Simulation summary

compound & symmetry & case & functional & result \\
\hline
Sr2Ag4Sn3Ge & P-4m2 & - & DFT (r2SCAN) & first-neighbor distance r(Ag–Sn) 2.71 Å; first-neighbor distance r(Ag–Ge) 2.76 Å; first-neighbor distance r(Sr–Sn) 3.54 Å \\
delafossite AgScO2 & R-3m & wavelength: 193 & HSE06 with independent particles, at long wavelengths & long-wavelength refractive index (HSE06-IPA) 2.13; HSE06 independent-particle birefringence in the long-wavelength limit 0.095 \\
SnInAlMgO6 & No. 146 & - & PBE0 & computed energy gap 5.1 eV \\
C16H14CoN4O2S2 & No. 2 & - & r²SCAN+rVV10 & electron effective mass along an axis tilted 12 degrees from [1−11] 7.0 m₀; electron effective mass along an axis tilted 34 degrees from [10−1] 23 m₀; electron effective mass along an axis tilted 16 degrees from [111] 48 m₀ \\